First-principles data

With r2SCAN, we obtain for the Ca-Ag-In compound CaAg₄In₆ [I4̄2m] an energy above hull of 98 meV/atom, a cohesive energy of 2.66 eV/atom, a states at Fermi level of 0.35 per eV per atom, an unenhanced Sommerfeld coefficient of 9.0 mJ/(mol K²) and a density of 7.26 g/cm³. With r2SCAN, we obtain for the zirconium copper boride Zr₂CuB₂ [Cmmm] an energy above hull of 54 meV/atom, a cohesive energy of 6.18 eV/atom, a states at Fermi level of 0.44 per eV per atom, an unenhanced Sommerfeld coefficient of 5.15 mJ/(mol K²) and a density of 6.73 g/cm³.